DFT results

Task: estimate the r²SCAN result for Cd2AlNS2 (Cmc21).
Answer: volume of the conventional unit cell 461.0 Å³ and number of atoms in the cell 24

Q: What does HSE06 give for PbZrO3 (Amm2)?
A: The volume of the conventional unit cell is 145.9 Å³ and the number of atoms in the cell is 10.

Task: estimate the r²SCAN result for Fe14Sn9Sb (Amm2).
Answer: volume of the conventional unit cell (48 atoms) 862.6 Å³ and volume per atom 17.97 Å³

Q: What does MS-B86bl give for BaCaLi$_{2}$Zn$_{2}$ (#164)?
A: The volume of the conventional unit cell is 171.7 Å³ and the number of formula units Z is 1.

Q: What does r²SCAN give for Ag$_{2}$F$_{6}$GaNa (#14)?
A: The volume of the conventional unit cell (Z = 2) is 258.4 Å³.

Q: What does PET-MAD-S 1.6 (machine-learned potential) give for BaCsNa$_{4}$ (#187)?
A: The volume of the conventional unit cell is 613.5 Å³, the number of atoms in the cell is 12 and the volume per atom is 51.13 Å³.

Task: estimate the r2SCAN+rVV10 result for CaSn$_{3}$Te$_{4}$ (#123).
Answer: volume of the conventional unit cell 255.6 Å³, number of atoms in the cell 8 and volume per atom 31.95 Å³

Q: What does PBEsol give for Ge$_{5}$PbSi$_{3}$Sn (#8)?
A: The volume of the conventional unit cell (Z = 2) is 485.1 Å³.

Q: What does HSE06 give for Ti6VO12 (P1)?
A: The volume of the conventional unit cell is 191.3 Å³ and the number of atoms in the cell is 19.

Task: estimate the PBE result for AlGa$_{2}$Sb$_{3}$ (#156).
Answer: volume of the conventional unit cell (6 atoms) 180.5 Å³

Task: estimate the r²SCAN result for cobalt dioxide (#62).
Answer: volume of the conventional unit cell (12 atoms) 110.0 Å³ and volume per atom 9.170 Å³

Task: estimate the MACE-MPA-0 (machine-learned potential) result for CN$_{2}$RuTa$_{2}$ (#8).
Answer: volume of the conventional unit cell (Z = 2) 136.5 Å³

Q: What does PBEsol give for K2AgAu2 (Immm)?
A: The volume of the conventional unit cell is 267.5 Å³ and the number of formula units Z is 2.

Q: What does r2SCAN+rVV10 give for O$_{6}$PbSn$_{2}$ (#162)?
A: The volume of the conventional unit cell (Z = 1) is 112.4 Å³.

Task: estimate the PBE result for BaSrBi (Imm2).
Answer: volume of the conventional unit cell 519.9 Å³ and number of formula units Z 4

Task: estimate the rigid-ion Morse (force field) result for titanium orthosilicate (#187).
Answer: volume of the conventional unit cell (Z = 2) 240.1 Å³

Q: What does r²SCAN give for ZrTi4Rh5 (P4/mmm)?
A: The volume of the conventional unit cell (10 atoms) is 153.2 Å³.

Task: estimate the HSE06 result for BiCu$_{2}$Tl (#59).
Answer: volume of the conventional unit cell 168.2 Å³ and number of formula units Z 2

Task: estimate the HSE06+D3 result for lithium hexathiohypodiphosphate (#162).
Answer: volume of the conventional unit cell 194.3 Å³, number of atoms in the cell 12 and volume per atom 16.19 Å³

Q: What does r2SCAN+rVV10 give for mercury(II) chloride (#136)?
A: The volume of the conventional unit cell is 164.9 Å³ and the number of formula units Z is 2.

Task: estimate the r2SCAN+rVV10 result for C$_{14}$H$_{6}$Br$_{2}$S$_{4}$ (#14).
Answer: volume of the conventional unit cell 696.3 Å³ and number of formula units Z 2

Task: estimate the MACE-MPA-0+D3(BJ) (machine-learned potential) result for CoC$_{4}$N$_{2}$H$_{8}$O$_{4}$ (#12).
Answer: volume of the conventional unit cell (Z = 2) 329.8 Å³ and volume per atom 8.678 Å³

Task: estimate the PET-OMAD-S (machine-learned potential) result for MgScGe2 (Amm2).
Answer: volume of the conventional unit cell (Z = 2) 150.3 Å³

Q: What does r²SCAN give for Cu$_{4}$Pd$_{7}$Ti (#164)?
A: The volume of the conventional unit cell is 166.8 Å³, the number of formula units Z is 1 and the volume per atom is 13.90 Å³.

Task: estimate the r²SCAN result for Au$_{2}$CuZn (#119).
Answer: volume of the conventional unit cell (8 atoms) 121.1 Å³

Q: What does PBEsol give for cadmium oxide (#136)?
A: The volume of the conventional unit cell (Z = 4) is 134.5 Å³.

Task: estimate the SOGGA result for 27R-silicon carbide.
Answer: volume of the conventional unit cell (hexagonal axes) 556.1 Å³, number of formula units Z 27 and volume per atom 10.30 Å³

Q: What does r²SCAN give for Cd$_{3}$S$_{2}$Se (#8)?
A: The volume of the conventional unit cell (24 atoms) is 636.3 Å³.

Q: What does r²SCAN give for Co$_{4}$Hf$_{2}$Si$_{4}$Zr (#71)?
A: The volume of the conventional unit cell is 304.0 Å³ and the number of formula units Z is 2.

Task: estimate the GFN1-xTB (tight binding) result for B2PAs (I-42d).
Answer: volume of the conventional unit cell 200.1 Å³ and number of formula units Z 4

Task: estimate the r²SCAN result for AgK (#221).
Answer: volume of the conventional unit cell (2 atoms) 66.22 Å³

Task: estimate the r²SCAN result for AgK$_{2}$Sb (#63).
Answer: volume of the conventional unit cell 547.8 Å³ and number of atoms in the cell 16